At the r2SCAN+rVV10 level, NpP2S6 in P42/m shows an enthalpy of formation of -0.82 eV per atom.

According to r2SCAN meta-GGA, AlZnBaSi<sub>2</sub> in I-4m2 has an enthalpy of formation of -0.29 eV per atom.

According to r2SCAN meta-GGA, RhSc<sub>3</sub>N in Cmcm has an enthalpy of formation of -1.22 eV per atom.

At the r2SCAN+SOC level, La4SnSe3 in I4/mmm (remark: doubtful: it includes the strain energy of another functional's geometry) shows an enthalpy of formation of -1.95 eV per atom.

At the r2SCAN+rVV10 level, Li4Np3Se8 in R-3m shows an enthalpy of formation of -1.48 eV per atom.

At the SG4 level, Au2CdSiSe2Te2 in Fmm2 shows an enthalpy of formation of -0.09 eV per atom.

At the r2SCAN+rVV10 level, ordered CdTe<sub>0.2</sub>S<sub>0.8</sub> in I-4m2 shows an enthalpy of formation of -0.71 eV per atom.

According to r2SCAN meta-GGA, Sn<sub>13</sub>C in I-4m2 has an enthalpy of formation of 0.27 eV per atom.

According to PET-OMat-S (machine-learned potential), wurtzite indium monobismuthide has an enthalpy of formation of 0.03 eV per atom.

According to r2SCAN meta-GGA, Al<sub>3</sub>Pd<sub>12</sub>Mg in P4/mmm has an enthalpy of formation of -0.57 eV per atom.

According to HSE06+D3(BJ), Sn<sub>2</sub>C<sub>3</sub> in Imma (remark: doubtful: it relaxed to a cell whose proportions differ from the given one's by over 8%) has an enthalpy of formation of 1.14 eV per atom.

At the r2SCAN meta-GGA level, GaZr3N2 in P63/mmc shows an enthalpy of formation of -1.48 eV per atom.